DFT results

At the a dielectric-dependent hybrid with spin–orbit coupling level, the interface of β-Al0.5In0.25Ga1.25O3 with β-Al0.75Ga1.25O3, strained to β-Al0.25Ga1.75O3 (010) shows an Ec(second layer) - Ec(first layer) of 0.558 eV, a computed bandgap of the first layer of 5.194 eV and a computed bandgap of the second layer of 5.848 eV.
At the HSE06 with spin–orbit coupling level, the interface of In0.1875Al0.8125As0.6875Sb0.3125 with AlAs0.5Sb0.5, strained to InP (001) shows an Ec(second layer) - Ec(first layer) of -0.032 eV, an Ev(first layer) - Ev(second layer) of -0.023 eV, a computed bandgap of the first layer of 1.622 eV and a computed bandgap of the second layer of 1.566 eV.
At the HSE06 with spin–orbit coupling level, the interface of In0.75Al0.25As0.1875P0.8125 with InP, strained to InP (001) shows an Ec(second layer) - Ec(first layer) of -0.236 eV, an Ev(first layer) - Ev(second layer) of 0.016 eV, a computed bandgap of the first layer of 1.605 eV and a computed bandgap of the second layer of 1.384 eV.
At the a dielectric-dependent hybrid with spin–orbit coupling level, the interface of β-In0.25Ga1.75O3 with β-Al0.25Ga1.75O3, strained to β-Al0.25Ga1.75O3 (−201) shows an Ec(second layer) - Ec(first layer) of 0.245 eV, a computed bandgap of the first layer of 4.90 eV and a computed bandgap of the second layer of 5.31 eV.
At the HSE06 with spin–orbit coupling level, the interface of Zn0.5625Cd0.4375Se with Hg0.1875Zn0.25Cd0.3125Mg0.25Se, strained to Zn0.625Cd0.375Se (001) shows an Ec(second layer) - Ec(first layer) of -0.194 eV, an Ev(first layer) - Ev(second layer) of 0.0124 eV, a computed bandgap of the first layer of 1.80 eV and a computed bandgap of the second layer of 1.62 eV.
At the HSE06 with spin–orbit coupling level, Hg0.3125Zn0.6875S/Ge on Ge(110) (remark: this method failed a lab check: barrier for electrons) shows an Ec(second layer) - Ec(first layer) of 0.420 eV.
According to HSE06 with spin–orbit coupling, the interface of AlAs with AlAs0.875Sb0.125, strained to GaAs (110) has an Ec(second layer) - Ec(first layer) of -0.055 eV, an Ev(first layer) - Ev(second layer) of -0.315 eV, a computed bandgap of the first layer of 1.969 eV and a computed bandgap of the second layer of 1.599 eV.
At the HSE06 with spin–orbit coupling level, the interface of In0.25Ga0.75As with Al0.875Ga0.125As, strained to GaAs (001) shows an Ec(second layer) - Ec(first layer) of 0.412 eV, an Ev(first layer) - Ev(second layer) of 0.603 eV, a computed bandgap of the first layer of 0.950 eV and a computed bandgap of the second layer of 1.96 eV.
According to HSE06 with spin–orbit coupling, the interface of GaP0.25Sb0.75 with In0.875Al0.125P, strained to InP (001) has an Ec(second layer) - Ec(first layer) of -0.276 eV, an Ev(first layer) - Ev(second layer) of 0.991 eV, a computed bandgap of the first layer of 0.858 eV and a computed bandgap of the second layer of 1.57 eV.
According to a dielectric-dependent hybrid with spin–orbit coupling, the interface of β-Al1.5Ga0.5O3 with β-Al0.5Ga1.5O3, strained to β-Al1.5Ga0.5O3 (010) has an Ec(second layer) - Ec(first layer) of -1.085 eV, a computed bandgap of the first layer of 7.064 eV and a computed bandgap of the second layer of 5.739 eV.
At the HSE06 with spin–orbit coupling level, GaAs0.5625Sb0.4375/In0.375Al0.625As on InP(001) shows an Ec(second layer) - Ec(first layer) of 0.251 eV, an Ev(first layer) - Ev(second layer) of 0.669 eV, a computed bandgap of the first layer of 0.690 eV and a computed bandgap of the second layer of 1.611 eV.
According to HSE06 with spin–orbit coupling, Al0.125Ga0.875P/GaAs0.0625P0.9375 on GaP(001) has an Ec(second layer) - Ec(first layer) of 0.054 eV, an Ev(first layer) - Ev(second layer) of -0.130 eV, a computed bandgap of the first layer of 2.230 eV and a computed bandgap of the second layer of 2.154 eV.
According to HSE06 with spin–orbit coupling, the interface of In0.625Al0.375As0.5Sb0.5 with In0.5Ga0.5As0.875Sb0.125, strained to InAs (110) (remark: a layer has next to no gap) has an Ec(second layer) - Ec(first layer) of -0.804 eV, an Ev(first layer) - Ev(second layer) of 0.045 eV, a computed bandgap of the first layer of 0.799 eV and a computed bandgap of the second layer of 0.040 eV.
At the HSE06 with spin–orbit coupling level, the interface of Zn0.5625Cd0.4375Se0.375Te0.625 with CdSe, strained to GaSb (001) shows an Ec(second layer) - Ec(first layer) of -0.647 eV, an Ev(first layer) - Ev(second layer) of 0.591 eV, a computed bandgap of the first layer of 1.444 eV and a computed bandgap of the second layer of 1.388 eV.
At the HSE06 with spin–orbit coupling level, the interface of AlAs0.3125P0.6875 with Al0.4375Ga0.5625As, strained to Al0.4375Ga0.5625As (001) shows an Ec(second layer) - Ec(first layer) of 0.577 eV, an Ev(first layer) - Ev(second layer) of -0.537 eV, a computed bandgap of the first layer of 1.870 eV and a computed bandgap of the second layer of 1.910 eV.
At the HSE06 with spin–orbit coupling level, the interface of Si0.25Ge0.75 with Si0.90625Sn0.09375, strained to Si0.25Ge0.75 (001) shows an Ec(second layer) - Ec(first layer) of -0.503 eV and a computed bandgap of the first layer of 0.925 eV.
At the HSE06 with spin–orbit coupling level, the interface of AlAs with Al0.75Ga0.25As, strained to GaAs (001) shows an Ec(second layer) - Ec(first layer) of 0.142 eV, an Ev(first layer) - Ev(second layer) of -0.152 eV, a computed bandgap of the first layer of 1.971 eV and a computed bandgap of the second layer of 1.961 eV.
At the HSE06 with spin–orbit coupling level, the interface of In0.9375Al0.0625As0.875Sb0.125 with GaSb, strained to GaSb (001) shows an Ec(second layer) - Ec(first layer) of 0.792 eV, an Ev(first layer) - Ev(second layer) of -0.452 eV, a computed bandgap of the first layer of 0.250 eV and a computed bandgap of the second layer of 0.589 eV.
According to a dielectric-dependent hybrid with spin–orbit coupling, the interface of NaNbO3 with NaSbO3, strained to SrTiO3 (001) (remark: this method failed a lab check: barrier for electrons) has an Ec(second layer) - Ec(first layer) of -0.750 eV.
According to HSE06 with spin–orbit coupling, Si0.625Ge0.34375Sn0.03125/Si0.75Ge0.25 on Si0.75Ge0.25(001) has an Ec(second layer) - Ec(first layer) of -0.060 eV, an Ev(first layer) - Ev(second layer) of 0.206 eV, a computed bandgap of the first layer of 0.874 eV and a computed bandgap of the second layer of 1.020 eV.
According to HSE06 with spin–orbit coupling, the interface of InAs0.5625P0.4375 with InAs, strained to InAs (110) has an Ec(second layer) - Ec(first layer) of -0.122 eV, an Ev(first layer) - Ev(second layer) of -0.126 eV, a computed bandgap of the first layer of 0.548 eV and a computed bandgap of the second layer of 0.300 eV.
At the HSE06 with spin–orbit coupling level, the interface of MgSe with ZnS0.4375Te0.5625, strained to InP (001) shows an Ec(second layer) - Ec(first layer) of -0.123 eV, an Ev(first layer) - Ev(second layer) of -1.463 eV, a computed bandgap of the first layer of 3.524 eV and a computed bandgap of the second layer of 1.938 eV.
According to HSE06 with spin–orbit coupling, the interface of AlP with AlAs0.9375P0.0625, strained to AlAs0.9375P0.0625 (001) has an Ec(second layer) - Ec(first layer) of 0.426 eV, an Ev(first layer) - Ev(second layer) of -0.320 eV, a computed bandgap of the first layer of 1.882 eV and a computed bandgap of the second layer of 1.988 eV.
At the HSE06 with spin–orbit coupling level, the interface of InAs0.0625P0.9375 with MgSe, strained to InP (110) (remark: this method failed a lab check: barrier for electrons) shows an Ec(second layer) - Ec(first layer) of 0.785 eV.